DFT results

| Compound | Symmetry | Method | Remark | Result |
|---|---|---|---|---|
| PbSn2S3 | P-3m1, No. 164 | DFT-r2SCAN | - | unit cell volume (Z = 1) 151.5 Å³; volume per atom 25.24 Å³ |
| Zr9Ni11 | I4/m, No. 87 | DFT-r2SCAN | - | unit cell volume 634.8 Å³; number of atoms in the cell 40 |
| ZnSeO3 | Pnma, No. 62 | SevenNet-0 (machine-learned potential) | - | unit cell volume 240.9 Å³; number of formula units Z 4 |
| Hf2NbB6 | P6/mmm | BLYP | - | unit cell volume (Z = 1) 90.55 Å³ |
| HfVSe4 | P2/m, No. 10 | PBE+D3(BJ) | - | unit cell volume 128.7 Å³; number of atoms in the cell 6; volume per atom 21.46 Å³ |
| NaSc3Br8 | Cmc21, No. 36 | r2SCAN+rVV10 | - | unit cell volume 1349 Å³; number of formula units Z 4 |
| CuInSe2 | P-4m2 | optB88-vdW | - | unit cell volume (Z = 1) 103.2 Å³; volume per atom 25.81 Å³ |
| rock-salt ZrN | Fm-3m | PET-OMat-S (machine-learned potential) | - | unit cell volume 97.07 Å³; number of formula units Z 4 |
| β-Li3N | - | MACE-MPA-0 (machine-learned potential) | - | unit cell volume (Z = 2) 68.49 Å³ |
| BaLuO2Cl | P4mm, No. 99 | PET-MAD-S 1.6+D3(BJ) (machine-learned potential) | - | unit cell volume (5 atoms) 109.9 Å³ |
| Co2IrSi2 | P3m1, No. 156 | DFT-PBEsol | - | unit cell volume (10 atoms) 131.1 Å³ |
| Li2OH3F3 | Cmc21, No. 36 | DFT-PBE | - | unit cell volume 336.6 Å³; number of atoms in the cell 36 |
| Zn2Ga3AlIn2 | Immm, No. 71 | vdW-DF | - | unit cell volume 353.6 Å³; number of atoms in the cell 16; volume per atom 22.10 Å³ |
| HfSn3S7Se | Pm | r2SCAN+rVV10 | - | unit cell volume 280.4 Å³; number of atoms in the cell 12 |
| B2NP | P-6m2, No. 187 | LDA+SOC | - | unit cell volume (4 atoms) 47.37 Å³; volume per atom 11.84 Å³ |
| Co2Al2GaSi | Imma | HISS | - | unit cell volume (Z = 4) 322.6 Å³ |
| HfNi2As2 | P-3m1, No. 164 | DFT-PBEsol | - | unit cell volume (5 atoms) 77.72 Å³ |
| Ca2Pd3Sb | R-3m, No. 166 | DFT-PBEsol | - | unit cell volume (hexagonal axes, 18 atoms) 354.4 Å³ |
| SbF3 | Ama2 | r2SCAN+rVV10 | - | unit cell volume 247.5 Å³; number of atoms in the cell 16; volume per atom 15.47 Å³ |
| calcite-type NaNO3 | - | PET-OMAD-S (machine-learned potential) | - | unit cell volume (hexagonal axes) 374.4 Å³; number of formula units Z 6; volume per atom 12.48 Å³ |
| HfRuTe4 | Pnma | r2SCAN+rVV10 | - | unit cell volume 634.8 Å³; number of formula units Z 4; volume per atom 26.45 Å³ |
| RhTeI | P3m1, No. 156 | vdW-DF-cx | - | unit cell volume 158.3 Å³; number of atoms in the cell 6 |
| TiMo2Cu | P4mm, No. 99 | PET-OMat-S (machine-learned potential) | - | unit cell volume 59.90 Å³; number of formula units Z 1 |
| NbO(PO4) | Pnma, No. 62 | DFT-r2SCAN | - | unit cell volume (Z = 4) 366.5 Å³; volume per atom 13.09 Å³ |
| CsCuHfSe3 | P21/m | DFT-HSE06 | - | unit cell volume 335.8 Å³; number of formula units Z 2 |
| SnSO | Pna21 | MACE-MPA-0+D3(BJ) (machine-learned potential) | doubtful: it relaxed to a cell whose proportions differ from the given one's by over 8% | unit cell volume 193.4 Å³; number of formula units Z 4 |
| TlBaLaSc2Se2S4 | P-1 | DFT-r2SCAN | - | unit cell volume 558.4 Å³; number of atoms in the cell 22 |
| MgCu2Si | Cmcm | DFT-r2SCAN | - | unit cell volume 230.1 Å³; number of atoms in the cell 16 |
| BaZnSn | P-6m2, No. 187 | DFT-r2SCAN | - | unit cell volume (Z = 1) 95.07 Å³ |
| Mg3CuB4 | P-6m2, No. 187 | DFT-r2SCAN | - | unit cell volume 90.56 Å³; number of formula units Z 1; volume per atom 11.32 Å³ |
| Au2HgSiS3Te | Cm, No. 8 | r2SCAN+D3(BJ)-ATM | doubtful: it relaxed to a cell whose proportions differ from the given one's by over 8% | unit cell volume 387.2 Å³; number of formula units Z 2 |
| TaMoCo3Ni3 | Pm | DFT-PBE | - | unit cell volume (8 atoms) 95.16 Å³ |